We ran r2SCAN meta-GGA on Ca2Cu3SbO6 (R-3c) and found that its unit-cell volume (hexagonal axes) is 1023 Å³ and its number of formula units Z is 6. When Ba2CaIn2Sb4 (barium calcium indium antimonide) (C2/m) is calculated with r2SCAN meta-GGA, the unit-cell volume (18 atoms) is 621.0 Å³. We ran r2SCAN meta-GGA on MgPd72Si23 (P1) and found that its unit-cell volume (Z = 1) is 1395 Å³ and its volume per atom is 14.53 Å³. When marcasite-type ruthenium ditelluride is calculated with HSE06 hybrid DFT, the unit-cell volume (Z = 2) is 135.2 Å³. When Ba2PSbO6 (Fm-3m) is calculated with DFT (PBE), the unit-cell volume (40 atoms) is 540.8 Å³ and the volume per atom is 13.52 Å³. When chalcopyrite ZnGeAs2 (I-42d) is calculated with r2SCAN meta-GGA, the unit-cell volume is 360.5 Å³ and the number of atoms in the cell is 16. We ran DFT (PBEsol) on intermetallic ZrGa3 (I4/mmm) and found that its unit-cell volume (Z = 2) is 134.8 Å³. We ran r2SCAN meta-GGA on sulfur(VI) oxide (P212121) and found that its unit-cell volume (Z = 4) is 223.8 Å³. We ran r2SCAN meta-GGA on intermetallic ZrTi7Ni5 (Imm2) and found that its unit-cell volume is 380.6 Å³ and its number of formula units Z is 2. We ran DFT (PBEsol) on K2PdS2 (Immm) and found that its unit-cell volume (10 atoms) is 235.6 Å³ and its volume per atom is 23.56 Å³. When intermetallic Li5AgCu (Imm2) is calculated with HSE06 hybrid DFT, the unit-cell volume is 228.0 Å³, the number of atoms in the cell is 14 and the volume per atom is 16.28 Å³. When FeCu2 (Fmmm) is calculated with MACE-MPA-0 (machine-learned potential) (remark: not the ground state), the unit-cell volume (12 atoms) is 143.8 Å³. We ran PET-OMat-S (machine-learned potential) on Sc2MnFeAu8 (I4/mmm) and found that its unit-cell volume (24 atoms) is 424.0 Å³. We ran HISS on K2NiCl5 (I4mm) and found that its unit-cell volume is 449.5 Å³ and its number of formula units Z is 2. When Sr8RuRhO12 (strontium ruthenium rhodium oxide) (R-3) is calculated with DFT (PBEsol), the unit-cell volume (hexagonal axes) is 957.3 Å³ and the number of atoms in the cell is 66. We ran r2SCAN meta-GGA on CdBeO2 (cadmium beryllium oxide) (P4/nmm) and found that its unit-cell volume is 88.48 Å³ and its number of atoms in the cell is 8. We ran r2SCAN meta-GGA on calcium tantalum gallium silicate (P321) and found that its unit-cell volume is 283.1 Å³ and its number of formula units Z is 1. When LaInPo2 (Amm2) is calculated with r2SCAN+rVV10, the unit-cell volume is 264.5 Å³ and the number of atoms in the cell is 8. When intermetallic TbPtIn5 (P4/mmm) is calculated with r2SCAN+rVV10, the unit-cell volume (Z = 1) is 160.6 Å³. We ran r2SCAN+D3(BJ)-ATM on LiYTe2 (I41/amd) and found that its unit-cell volume is 456.7 Å³ and its number of formula units Z is 4. We ran r2SCAN meta-GGA on BaCoS2 (P-1) and found that its unit-cell volume (Z = 4) is 369.6 Å³. When CdZn3S2Te2 (R3m) is calculated with rev-vdW-DF2, the unit-cell volume (hexagonal axes) is 613.2 Å³, the number of atoms in the cell is 24 and the volume per atom is 25.55 Å³. We ran r2SCAN+rVV10 on Bi2Te2S (R3m) and found that its unit-cell volume (hexagonal axes, 15 atoms) is 475.7 Å³. We ran DFT (PBEsol) on Fe2GeSi (P4/mmm) and found that its unit-cell volume is 43.70 Å³, its number of formula units Z is 1 and its volume per atom is 10.93 Å³.